Calculated properties

YZnAl2 in Cmcm, No. 63 by r2SCAN -> unit-cell volume (16 atoms) 306.1 Å³
ordered Al0.5Ga0.5Sb0.25As0.75 in Cmm2, No. 35 by MACE-MPA-0+D3(BJ) (machine-learned potential) -> cell volume (16 atoms) 386.1 Å³
rock-salt BaO in Fm-3m by r2SCAN -> conventional cell volume 170.4 Å³, number of formula units Z 4
CoTi2Te5 in C2/m, No. 12 by r2SCAN+rVV10 -> unit cell volume 1644 Å³, number of formula units Z 8
GeAs2 in Pa-3, No. 205 by PBEsol -> volume of the unit cell 244.9 Å³, number of atoms in the cell 12, volume per atom 20.41 Å³
ZrMoSe4 in Cm, No. 8 by r2SCAN+D3(BJ) -> cell volume (Z = 2) 268.9 Å³
InNbO4 in Pban, No. 50 by PBEsol -> conventional cell volume 138.2 Å³, number of formula units Z 2, volume per atom 11.52 Å³
Pb4GeSn3 in Cm, No. 8 by PET-OMat-S (machine-learned potential) -> cell volume V 612.5 Å³, number of formula units Z 2, volume per atom 38.28 Å³
In3Ge in I4/mmm, No. 139 by BEEF-vdW -> cell volume V (8 atoms) 209.7 Å³
Cr2SiO4 in Fddd, No. 70 by r2SCAN+U -> cell volume V (56 atoms) 615.4 Å³
Ba7Bi4O in C2/m, No. 12 by r2SCAN+rVV10 -> unit-cell volume (Z = 2) 1049 Å³
YInSe3 in R3m, No. 160 by r2SCAN+rVV10 -> unit cell volume (hexagonal axes) 429.1 Å³, number of formula units Z 3
tetragonal KN3 by r2SCAN+rVV10 -> unit cell volume 252.5 Å³, number of formula units Z 4
Y3NiZn2Al3 in P-62m, No. 189 by PBEsol -> volume of the conventional unit cell 170.9 Å³, number of atoms in the cell 9, volume per atom 18.98 Å³
Fe4Co3Ni in I4/mmm, No. 139 by PET-OMat-S (machine-learned potential) -> cell volume V 183.5 Å³, number of atoms in the cell 16
Co2FeCd in P4/mmm, No. 123 by PBE -> unit-cell volume 53.37 Å³, number of formula units Z 1
Pd3Pt6Ag in P-3m1, No. 164 by r2SCAN -> unit cell volume (Z = 1) 153.3 Å³
Cr3Ge in Pm-3n, No. 223 by PBEsol -> cell volume (Z = 2) 92.86 Å³
IrNiSn4 in P4/mmm, No. 123 by MACE-MPA-0 (machine-learned potential) -> unit cell volume (6 atoms) 128.0 Å³
Cs3Sn2Cl7 in I4/mmm, No. 139 by r2SCAN+rVV10 -> unit cell volume 852.0 Å³, number of formula units Z 2
V2MoRh in Fm-3m by r2SCAN+SOC -> unit-cell volume 221.4 Å³, number of formula units Z 4, volume per atom 13.84 Å³
Mn4Ti3Ge2O18 in C2/m by r2SCAN+U -> cell volume V 553.5 Å³, number of formula units Z 2
CaLaGe3 in Fmmm, No. 69 by r2SCAN -> unit cell volume 1038 Å³, number of atoms in the cell 40
NaIrSeS in Cm, No. 8 by HISS+SOC -> conventional cell volume 152.5 Å³, number of formula units Z 2, volume per atom 19.06 Å³
NaLiSe in Pnma, No. 62 by PBE -> cell volume V 239.2 Å³, number of atoms in the cell 12, volume per atom 19.93 Å³
Ni2AgSn in Fm-3m, No. 225 by LAK -> cell volume (16 atoms) 245.7 Å³, volume per atom 15.36 Å³
In2Ga2Al3As7 in R3m by PET-OMat-S (machine-learned potential) -> unit cell volume (hexagonal axes) 1062 Å³, number of formula units Z 3
antiperovskite Sc3InN in Pm-3m, No. 221 by PBEsol -> conventional cell volume 86.10 Å³, number of atoms in the cell 5
Na in Im-3m, No. 229 by PBEsol -> cell volume V 71.67 Å³, number of atoms in the cell 2
AgBi3As2Te2 in P-4m2, No. 115 by optPBE-vdW -> unit cell volume (Z = 1) 304.4 Å³
Sr2ZnN2 in I4/mmm, No. 139 by r2SCAN -> unit-cell volume 189.7 Å³, number of formula units Z 2
BaCoGaN2 in C2/c, No. 15 by r2SCAN -> cell volume V (Z = 4) 318.6 Å³